a hydrogen-like model (on r2SCAN+rVV10's band mass) gives Zn on Al's site in Al2GeTe [I-42d] (remark: a hydrogen-like estimate) an EA − EV of 0.04 eV and a deepest defect level measured from the nearest band edge of 0.04 eV.
r2SCAN+rVV10 predicts that Tm (0001)/LaSn3 (111) has a work of interfacial separation of 2.53 J/m^2, a minimum distance across the interface d_min of 3.11 angstrom and a Φ(Tm) − Φ(LaSn3) of -0.06 eV.
r²SCAN predicts that Hf2In2N [R-3m] has an enthalpy of formation of -0.84 eV/atom.
r2SCAN+rVV10 predicts that Cs6K3GaSb4 [P6_3/mmc] has a ⟨V_Bader⟩(Cs) of 41.5 Å3, a ⟨V_Bader⟩(K) of 24.1 Å3, a ⟨V_Bader⟩(Ga) of 25.1 Å3 and a ⟨V_Bader⟩(Sb) of 60.8 Å3.